Calculations on intermetallic HfPd6Au [P4/mmm, tetragonal] with DFT (r2SCAN) yield a nearest neighbours (Pd–Pd) of 2.78 Å, a nearest neighbours (Hf–Pd) of 2.79 Å and a nearest neighbours (Pd–Au) of 2.81 Å.
Calculations on Ru5InAl4 [P4/mmm] with PBEsol+DMFT yield a calculated band gap of 0.00 eV.